Formula, Symmetry, System, Functional, Result
rhombohedral ordered Mg₀.₅Cd₀.₅Te₀.₅Se₀.₅, R3m, "V_Te defect, growth conditions most conducive to defect formation", r2SCAN+rVV10 with HSE06 band edges, charge-state +2 formation energy (EF at the VB maximum) 0.57 eV; charge-state +1 formation energy (EF at the VB maximum) 1.28 eV; charge-state 0 formation energy (EF at the VB maximum) 1.17 eV; charge-state -1 formation energy (EF at the VB maximum) 3.06 eV; charge-state -2 formation energy (EF at the VB maximum) 4.85 eV
tetragonal CuGa₂AsSe₂, I4̄m2, "Ga_Cu defect, growth conditions most conducive to defect formation", r2SCAN with HSE06 band edges, charge-state +2 formation energy (EF at the VB maximum) -0.10 eV; charge-state +1 formation energy (EF at the VB maximum) 0.75 eV; charge-state 0 formation energy (EF at the VB maximum) 1.63 eV